- tetragonal BaTi₂P₂O [P4/mmm, no. 123]: r2SCAN magnetic moment 0.0 μB per atom
- C15 TaV₂ [Fd-3m, no. 227]: HSE06 magnetic moment 0.2 μB per atom
- monoclinic lithium metahafnate (Li₂HfO₃) [C2/c, no. 15]: r2SCAN magnetic moment 0.0 μB per atom
- monoclinic NaNi₃O₆ [C2/m, no. 12]: r2SCAN (remark: the magnetic order is undecided) magnetic moment 0.0 μB per atom
- FeCr2V3(PO4)6 [P1]: r2SCAN+U magnetic moment 0.1 μB per atom
- monoclinic Mg₆Cd₆PbSn₁₁P₂₄ [C2, no. 5]: HSEsol magnetic moment 0.0 μB per atom
- rhombohedral Ba₇Hf(BO₃)₆ [R-3, no. 148]: r2SCAN magnetic moment 0.0 μB per atom
- monoclinic La₂FeCoGe₂C [Cm, no. 8]: r2SCAN magnetic moment 0.0 μB per atom
- tetragonal Mn₂AlGaN [P4/mmm, no. 123], same cell size and shape as Mn₂RuGaN: LDA magnetic moment 0.4 μB per atom
- triclinic Mg₃Ti₉O₂₀ [P1, no. 1]: r2SCAN+U magnetic moment 0.0 μB per atom
- tetragonal Mn₂Pt₁₀AsP [I4/mmm, no. 139], ferromagnetic configuration: HSE06 magnetic moment 0.7 μB per atom
- tetragonal KPb [I4₁/acd, no. 142]: r2SCAN magnetic moment 0.0 μB per atom